First-principles data

Crystal & Symmetry & Theory & Critical temperature within the anisotropic Migdal–Eliashberg formalism [K] & experimental value \\
\hline
α-molybdenum monoboride & - & anisotropic Eliashberg theory in PBEsol & 0.5 & - \\
C2 Nb1 Zr1 & No. 194 & anisotropic Eliashberg theory in PBEsol & 27.5 & - \\
LiHfRh2 & Fm-3m & anisotropic Eliashberg theory in PBEsol & 0.0 & - \\
ThGeH & Cmcm & anisotropic Eliashberg theory in PBEsol & 1.7 & - \\
LiCa & Pm-3m & anisotropic Eliashberg theory in PBEsol & 0.0 & - \\
Ca1 La1 P2 Rh2 & No. 44 & anisotropic Eliashberg theory in PBEsol & 7.1 & - \\
Ba1 Pd1 Sb1 & No. 187 & anisotropic Eliashberg theory in PBEsol & 0.7 & - \\
Ba1 H1 Mg1 Si1 & No. 129 & anisotropic Eliashberg theory in PBEsol & 1.3 & - \\
Ag1 Au1 Ra1 & No. 194 & anisotropic Eliashberg theory in PBEsol & 0.0 & - \\
Co1 Ga5 Lu1 & No. 123 & anisotropic Eliashberg theory in PBEsol & 0.0 & - \\
B2 Mo2 Tc1 & No. 127 & anisotropic Eliashberg theory in PBEsol & 13.6 & - \\
Co1 Nb1 P2 & No. 194 & anisotropic Eliashberg theory in PBEsol & 0.0 & - \\
C14 Laves phase YbCd2 & - & anisotropic Eliashberg theory in PBEsol & 0.0 & - \\
I1 Si1 Th1 & No. 164 & anisotropic Eliashberg theory in PBEsol & 0.0 & - \\
Ge1 Li2 & No. 164 & anisotropic Eliashberg theory in PBEsol & 1.4 & - \\
C1 Pb1 Sc2 & No. 194 & anisotropic Eliashberg theory in PBEsol & 0.3 & - \\
ordered Ta0.25Nb0.75 & No. 225 & anisotropic Eliashberg theory in PBEsol & 12.5 & - \\
C2 Ti1 V1 & No. 166 & anisotropic Eliashberg theory in PBEsol & 3.3 & - \\
C1 O2 Zr6 & No. 162 & anisotropic Eliashberg theory in PBEsol & 13.3 & - \\
Pd2As & P-62m & anisotropic Eliashberg theory in PBEsol & 3.2 & superconducting temperature = 1.7 K (Fe2P type (C22), high-temperature phase) \\
Pb1 Sb2 Th3 & No. 164 & anisotropic Eliashberg theory in PBEsol & 0.0 & - \\
Au2 Bi1 Hg1 Tl2 & No. 160 & anisotropic Eliashberg theory in PBEsol & 1.3 & - \\
In3 Pb4 & No. 166 & anisotropic Eliashberg theory in PBEsol & 3.8 & - \\
Ag1 Hg1 Pd2 & No. 139 & anisotropic Eliashberg theory in PBEsol & 0.0 & - \\
ordered Ba0.5Sr0.5Ga2 & No. 191 & anisotropic Eliashberg theory in PBEsol & 1.1 & - \\
Ag1 B2 Li1 & No. 160 & anisotropic Eliashberg theory in PBEsol & 33.0 & - \\
BaCu2Ga & P63/mmc & anisotropic Eliashberg theory in PBEsol & 1.8 & - \\
Ga1 Si1 Sr1 & No. 194 & anisotropic Eliashberg theory in PBEsol & 7.6 & - \\
Nb1 Ta2 & No. 67 & anisotropic Eliashberg theory in PBEsol & 10.0 & - \\
CuS2 & Pa-3 & anisotropic Eliashberg theory in PBEsol & 1.5 & superconducting temperature = 1.5 K (pyrite, single crystal, electrical resistivity) \\
Be2 Cu1 Pd1 & No. 225 & anisotropic Eliashberg theory in PBEsol & 1.0 & - \\
Al2 Ga1 La2 Sn1 & No. 44 & anisotropic Eliashberg theory in PBEsol & 0.4 & - \\